1. tetragonal CaNi₂Si₂ [P4/nmm]: DFT (r2SCAN) unscreened plasma energy of free electrons 5.11 eV, least unscreened plasma energy over polarisations 3.66 eV, lowest plasmon 16.58 eV, plasmonic quality −ε1/ε2 at 633 nm 0.56, sunlight absorbed by an opaque piece 35 %, daylight through a 10 nm film 39 %
2. tetragonal VMnGa₂ [P4/mmm]: DFT (r2SCAN) unscreened plasma energy of free electrons 4.36 eV, lowest plasmon 16.17 eV, sunlight absorbed by an opaque piece 46 %, daylight through a 10 nm film 28 %, width of hyperbolic range 0.00 eV, mean interband ε2 from 800 to 2500 nm 34
3. hexagonal Ca₂Ni₃Zn [P6₃/mmc]: DFT (r2SCAN) unscreened plasma energy of free electrons 3.00 eV, least unscreened plasma energy over polarisations 2.83 eV, lowest plasmon 11.39 eV, plasmonic quality −ε1/ε2 at 633 nm 0.36, sunlight absorbed by an opaque piece 38 %, daylight through a 10 nm film 30 %
4. rhombohedral Sc₄NiAu₂Zn [R3̄m]: DFT (r2SCAN) unscreened plasma energy of free electrons 4.51 eV, least unscreened plasma energy over polarisations 4.13 eV, lowest plasmon 12.36 eV, sunlight absorbed by an opaque piece 42 %, daylight through a 10 nm film 42 %, width of hyperbolic range 0.00 eV
5. PdSnTe3 [P21/m]: r2SCAN+rVV10 unscreened plasma energy of free electrons 2.66 eV, least unscreened plasma energy over polarisations 2.56 eV, lowest plasmon 16.38 eV, plasmonic quality −ε1/ε2 at 633 nm 0.07, sunlight absorbed by an opaque piece 44 %, daylight through a 10 nm film 24 %
6. Sc5Pd2As [I4/mcm]: DFT (r2SCAN) unscreened plasma energy of free electrons 2.10 eV, least unscreened plasma energy over polarisations 1.93 eV, lowest plasmon 13.07 eV, plasmonic quality −ε1/ε2 at 633 nm 0.35, sunlight absorbed by an opaque piece 46 %, daylight through a 10 nm film 42 %
7. hexagonal Ti₆FeTe₂ [P6̄2m]: DFT (r2SCAN) unscreened plasma energy of free electrons 2.67 eV, least unscreened plasma energy over polarisations 1.45 eV, lowest plasmon 18.12 eV, sunlight absorbed by an opaque piece 43 %, daylight through a 10 nm film 22 %, width of hyperbolic range 0.00 eV
8. tetragonal Sc₄HfRh₅ [P4/mmm]: DFT (r2SCAN) unscreened plasma energy of free electrons 4.49 eV, least unscreened plasma energy over polarisations 4.33 eV, lowest plasmon 11.56 eV, plasmonic quality −ε1/ε2 at 633 nm 0.40, sunlight absorbed by an opaque piece 43 %, daylight through a 10 nm film 45 %
9. Sm-type dysprosium: DFT (r2SCAN) unscreened plasma energy of free electrons 3.01 eV, least unscreened plasma energy over polarisations 1.88 eV, lowest plasmon 12.13 eV, plasmonic quality −ε1/ε2 at 633 nm 0.12, sunlight absorbed by an opaque piece 43 %, daylight through a 10 nm film 25 %
10. orthorhombic Ba₂PdGa₃ [Fmmm]: DFT (r2SCAN) unscreened plasma energy of free electrons 3.60 eV, least unscreened plasma energy over polarisations 1.67 eV, lowest plasmon 10.04 eV, plasmonic quality −ε1/ε2 at 633 nm 0.81, sunlight absorbed by an opaque piece 41 %
11. tetragonal Sr₂Au₃ZnSb₄ [P4̄m2]: r2SCAN+rVV10 unscreened plasma energy of free electrons 4.34 eV, least unscreened plasma energy over polarisations 1.23 eV, lowest plasmon 12.14 eV, sunlight absorbed by an opaque piece 47 %, daylight through a 10 nm film 24 %, width of hyperbolic range 0.22 eV
12. orthorhombic PtRh₂Te₂ [Ibam]: DFT (r2SCAN) unscreened plasma energy of free electrons 2.96 eV, least unscreened plasma energy over polarisations 2.67 eV, lowest plasmon 20.87 eV, sunlight absorbed by an opaque piece 43 %, daylight through a 10 nm film 23 %, width of hyperbolic range 0.00 eV
13. tetragonal Nb₅VSb₂ [P4̄m2]: DFT (r2SCAN) unscreened plasma energy of free electrons 2.25 eV, least unscreened plasma energy over polarisations 2.14 eV, lowest plasmon 20.10 eV, sunlight absorbed by an opaque piece 39 %, daylight through a 10 nm film 15 %, width of hyperbolic range 0.00 eV
14. rhombohedral Ru₄Al₃Si [R3̄m]: DFT (r2SCAN) unscreened plasma energy of free electrons 6.71 eV, least unscreened plasma energy over polarisations 6.29 eV, lowest plasmon 1.98 eV, width of clear window above plasmon 0.00 eV, plasmonic quality −ε1/ε2 at 633 nm 0.11, sunlight absorbed by an opaque piece 36 %
15. tetragonal Pd₉CuBi₂ [P4/mmm]: DFT (r2SCAN) unscreened plasma energy of free electrons 2.68 eV, plasmonic quality −ε1/ε2 at 633 nm 0.28, sunlight absorbed by an opaque piece 34 %, daylight through a 10 nm film 16 %, width of hyperbolic range 0.00 eV, mean interband ε2 from 800 to 2500 nm 57
16. hexagonal ScAlSi [P6̄2m]: DFT (r2SCAN) unscreened plasma energy of free electrons 2.59 eV, least unscreened plasma energy over polarisations 2.41 eV, lowest plasmon 16.41 eV, sunlight absorbed by an opaque piece 42 %, daylight through a 10 nm film 18 %, width of hyperbolic range 0.00 eV